DFT (PBEsol) predicts that Sr2GeMnO6 in P-3m1 (remark: not the ground state) has a unit cell volume (Z = 1) of 123.6 Å³.
r²SCAN+SOC gives SrLiSb in P-6m2 a unit cell volume of 86.52 Å³ and a number of formula units Z of 1.
AM05 gives Hf2SnBi3 in P-4m2 a unit cell volume of 150.6 Å³ and a number of atoms in the cell of 6.
PET-OMAD-S+D3(BJ) (machine-learned potential) predicts that reidite (zirconium orthosilicate) has a unit cell volume of 231.1 Å³, a number of atoms in the cell of 24 and a volume per atom of 9.630 Å³.
SevenNet-0 (machine-learned potential) predicts that post-aragonite strontium carbonate has a unit cell volume of 122.3 Å³ and a number of atoms in the cell of 10.
DFT (PBE) predicts that CaPb3 in Pm-3m has a unit cell volume (Z = 1) of 121.9 Å³.
PET-OMat-S (machine-learned potential) gives CoPt3Ge2Si2 in Pm a unit cell volume of 121.7 Å³ and a number of formula units Z of 1.
DFT (PBEsol) predicts that NaBiS2 in P4/mmm has a unit cell volume of 89.49 Å³, a number of formula units Z of 1 and a volume per atom of 22.37 Å³.
PET-OMAD-S (machine-learned potential) gives TiSiTaC3 in Imm2 a unit cell volume of 149.2 Å³, a number of formula units Z of 2 and a volume per atom of 12.43 Å³.
DFT (r2SCAN) gives VW4Sb in P4/nmm a unit cell volume (12 atoms) of 209.5 Å³ and a volume per atom of 17.46 Å³.
r²SCAN+D3(BJ) predicts that Ga4AsP3 in P-43m has a unit cell volume of 166.7 Å³, a number of formula units Z of 1 and a volume per atom of 20.84 Å³.
DFT (r2SCAN) gives VPd6Zn in P4/mmm a unit cell volume (Z = 1) of 115.7 Å³.